Simulation summary

compound	space group	method	result
Mn3Fe2Ge3	P63/mcm	r2SCAN	conventional cell volume 218.7 Å³; number of formula units Z 2
Ba2YScSe5	Cmc21	r2SCAN	unit-cell volume 1070 Å³; number of formula units Z 4
Ba4PdRh7Cd4	Cm	r2SCAN	cell volume (32 atoms) 820.0 Å³
BiCuO3	Fd-3m	r2SCAN+U	volume of the unit cell (Z = 16) 996.8 Å³; volume per atom 12.46 Å³